Computed values

We ran r²SCAN+rVV10 on K1 Mn1 Sc1 Te3 (Cmcm, #63) and found that its K 3p orbital occupancy per atom is 6.0, its normalized first moment of the occupied K 3p projected density of states about the VBM is -14.00 eV, its Mn 3d orbital occupancy per atom is 5.5, its normalized first moment of the occupied Mn 3d projected density of states about the VBM is -2.90 eV, its Sc 3d orbital occupancy per atom is 1.7 and its normalized first moment of the occupied Sc 3d projected density of states about the VBM is -1.97 eV.
When Hf1 K1 O6 Ti1 Y1 (F-43m, #216) (in the unit cell of KLaHfTiO6) is calculated with TASK, the m_e* is 0.62 m_0.
We ran r²SCAN+rVV10 on tetragonal BiOI(001)/cubic MgSe(100) and found that its separation work is 0.352 J/m², its minimum atom–atom distance between film and substrate is 3.33 angstrom and its interface dipole (ID) is -0.476 eV.
When a neutral Te vacancy (3-fold site) in Ba2NiTe4O10Cl2 (P-1) (38-atom cell, from the pure elements) is calculated with r²SCAN+rVV10 (remark: doubtful: it includes the strain energy of another functional's geometry), the E_form is 6.84 eV.
We ran DFT (r2SCAN) on Sr2Pt2Al3 (C2/m) (remark: metallic, and in good metals electrons carry most of the heat) and found that its K/G is 1.84, its speed of longitudinal sound waves is 4.33 km/s, its shear wave velocity is 2.43 km/s, its average speed of sound is 2.71 km/s, its Debye temperature θ_D is 287 K and its minimum lattice thermal conductivity is 0.65 W/(m·K).
When Ir1 Ti1 Zr1 (Pnma, #62) is calculated with DFT (r2SCAN), the closest Ti–Ir contact distance is 2.53 angstrom and the closest Zr–Ir contact distance is 2.68 angstrom.
When alpha-hafnium metal is calculated with DFT (r2SCAN), the superconducting critical temperature T_c at μ* = 0.10 is 0.47 K and the superconducting critical temperature T_c at μ* = 0.16 is 0.00 K.
We ran r²SCAN+rVV10 on Bi4 S1 Se1 Te4 (P2/m, #10) and found that its reciprocal of the direction-averaged inverse hole effective mass is 0.189 m_0.
When a random alloy of CuIn0.5B0.5Se2 (I-42d, #122) is calculated with DFT (r2SCAN), the average In–Se bond length is 2.59 angstrom and the average B–Se bond length is 2.13 angstrom.
When Ni1 O1 Te1 (P4/nmm, #129) is calculated with PBEsol+DMFT, the largest persistent d-electron local moment in the paramagnet is 1.572 Bohr magnetons and the largest unscreened (instantaneous) d-shell local moment is 1.757 Bohr magnetons.
We ran DFT (r2SCAN) on Au3 Zn5 (C2/m, #12) and found that its average partial charge on gold by Bader partitioning is -0.81 e and its average partial charge on zinc by Bader partitioning is 0.49 e.
When Cr1 Ga1 Nb6 (Pm-3, #200) is calculated with DFT (r2SCAN), the interband imaginary permittivity ε″ at 0.5 eV is 118, the interband imaginary permittivity ε″ at 0.75 eV is 74, the interband imaginary permittivity ε″ at 1 eV is 63, the interband imaginary permittivity ε″ at 1.25 eV is 63, the interband imaginary permittivity ε″ at 1.5 eV is 52 and the interband imaginary permittivity ε″ at 2 eV is 27.
We ran r²SCAN and r²SCAN+rVV10 on Al1 Se3 Y1 (Ama2, #40) and found that its maximum polar LO phonon wavenumber is 429 cm⁻¹.
When VW5Al2 (P-4m2) is calculated with DFT (r2SCAN), the average partial charge on vanadium by Bader partitioning is 0.81 e, the average partial charge on tungsten by Bader partitioning is -0.78 e and the average partial charge on aluminum by Bader partitioning is 1.55 e.
When Gd1 K3 O8 P2 (P21/m, #11) is calculated with DFT (r2SCAN), the Gd local moment is 6.86 Bohr magnetons.
We ran r²SCAN shifted to the HSE06 gap on Ca2 Hf1 O6 Ti1 (P21/c, #14) and found that its direct absorption onset at α = 1 μm⁻¹ is 4.71 eV, its theoretical energy difference ΔE (absorption onset minus band gap) is 0.08 eV, its direct absorption onset at α = 10 μm⁻¹ is 4.90 eV, its absorption coefficient at 589 nm from direct transitions is 0.00 per μm and its photovoltaic efficiency limit of a 0.5 μm film from direct optical transitions is 0.0 %.